Simulation summary

r2SCAN+rVV10 gives Pca21 HfO2(100) on I4/mmm WSi2(001) (remark: this method missed its lab check) an ion-clamped dielectric constant of the film perpendicular to its plane of 4.63.

r2SCAN+rVV10 predicts that amorphous SiO2 on 4H-SiC(0001), slab 3 of 3 (remark: not checked against measurements) has an ion-clamped dielectric constant of the film perpendicular to its plane of 2.21.

r2SCAN+rVV10 predicts that Fd-3m MgAl2O4(100) on P4/mmm TiAl(110) (remark: this method missed its lab check) has an ion-clamped dielectric constant of the film perpendicular to its plane of 2.94.

r2SCAN+rVV10 gives R-3m YOF(0001) on Fm-3m NiSi2(111) (remark: this method missed its lab check) an ion-clamped dielectric constant of the film perpendicular to its plane of 3.11.